Task: estimate the r²SCAN result for Li5P2 (space group R-3m, No. 166).
Answer: unit cell volume (hexagonal axes) 306.6 Å³ and number of atoms in the cell 21

Task: estimate the r2SCAN+rVV10 result for MnAs2Se4 (space group C2/m, No. 12).
Answer: conventional cell volume 663.9 Å³ and number of atoms in the cell 28

Q: What does WC give for rutile-type NiF2 (remark: doubtful)?
A: The unit cell volume (6 atoms) is 63.92 Å³.

Q: What does PBEsol give for AuCuSnSb (space group P3m1, No. 156)?
A: The unit cell volume is 82.93 Å³ and the number of formula units Z is 1.

Q: What does PBEsol give for Ti3NbMn4 (space group Fmmm, No. 69)?
A: The unit-cell volume is 831.9 Å³ and the number of atoms in the cell is 64.

Task: estimate the optB88-vdW result for LaIrSb (space group P6_3/mmc, No. 194).
Answer: conventional cell volume 150.5 Å³ and number of atoms in the cell 6

Task: estimate the GFN1-xTB (tight binding) result for HfZr3Se7S (space group C2, No. 5).
Answer: unit cell volume 622.4 Å³ and number of formula units Z 2

Q: What does BEEF-vdW give for TaCo3 (space group R-3m, No. 166)?
A: The volume of the unit cell (hexagonal axes, Z = 9) is 434.6 Å³.

Q: What does HSE06 give for CdGeO3 (space group C2/c, No. 15)?
A: The unit cell volume is 527.6 Å³ and the number of formula units Z is 8.

Q: What does r2SCAN+U+rVV10 give for (NH4)2CrF6 (space group P-3m1)?
A: The unit cell volume is 133.6 Å³ and the number of atoms in the cell is 17.

Task: estimate the r2SCAN+rVV10 result for tetragonal LaPt2Ge2.
Answer: volume of the conventional unit cell (10 atoms) 192.4 Å³ and volume per atom 19.24 Å³

Task: estimate the OFR2 result for RhCu4 (space group I4/m, No. 87).
Answer: conventional cell volume 119.0 Å³ and number of atoms in the cell 10

Task: estimate the r²SCAN result for KNaZnO2 (space group C2/c, No. 15).
Answer: cell volume V (Z = 4) 298.6 Å³

Task: estimate the r2SCAN+U result for NiFe2O4 (space group C2/m, No. 12).
Answer: unit-cell volume 429.2 Å³ and number of atoms in the cell 42

Task: estimate the r²SCAN result for Mg6ZnIn12 (space group R-3, No. 148).
Answer: unit cell volume (hexagonal axes) 1365 Å³ and number of atoms in the cell 57

Task: estimate the r²SCAN result for CdBe2S3 (space group Cc, No. 9).
Answer: cell volume V 419.6 Å³ and number of formula units Z 4